DFT results

Formula & Space group & Case & Theory & Remark & Result \\
\hline
EuHgSnS4 & Ama2, #40 & neutral Sn-on-Hg antisite defect, 28-atom cell, from the pure elements & SevenNet-l3i5 (machine-learned potential) & - & defect formation energy -0.26 eV \\
La3NiGa8Al2 & Pmmm, #47 & - & r2SCAN & - & interband ε2 (0.5 eV) 32; interband ε2 (0.75 eV) 28; interband ε2 (1 eV) 31; interband ε2 (1.25 eV) 31; interband ε2 (1.5 eV) 28; interband ε2 (2 eV) 23 \\
Cs2SnIBrCl2 & I4mm, #107 & - & r2SCAN+rVV10 & - & mean Bader basin volume (Cs) 40.4 Å³; mean Bader basin volume (Sn) 21.6 Å³; mean Bader basin volume (I) 58.5 Å³; mean Bader basin volume (Br) 47.6 Å³; mean Bader basin volume (Cl) 32.1 Å³ \\
AgCuAuI2Br2 & Aem2, #39 & - & GFN1-xTB (tight binding) & doubtful: it relaxed to a cell whose proportions differ from the given one's by over 8% & volume 31.8 Å³/atom \\
MnCoB2 & Pmc21 & - & AM05 & - & spin polarisation near the Fermi level -41.59 %; largest spin moment on one atom 1.608 μB \\
Ba3Y2ReO9 & P-3m1 & - & r2SCAN & - & net moment 0.07 μB/atom \\
K4Co(PO4)2 & C2/m & - & HSE06 & - & calculated least direct gap 4.62 eV \\
SrMg9Pt2 & I41/amd, #141 & - & r2SCAN & - & volume 21.9 Å³/atom \\
double perovskite Ba2InNbO6 & - & In vacancy & r2SCAN with HSE06 band edges & - & unpaired electrons (charge +3) 0.00; unpaired electrons (charge +2) 1; unpaired electrons (charge +1) 0.00; unpaired electrons (charge -3) 0.00 \\
metamunirite (NaVO3) & - & (100) face & r2SCAN+rVV10 & - & surface ionization energy 6.83 eV \\
Sn3PtS7Te & R3m & Bi substituting for Sn, 1 in 6 & r2SCAN & - & lattice constant a 7.642 Å; lattice constant c 17.69 Å; mean distance from the doped site to its 6 nearest neighbours 2.797 Å; change in volume per atom 2.120 % \\
PaNp5S6 & C2/m, #12 & - & HSE06 & - & calculated band gap 0.00 eV \\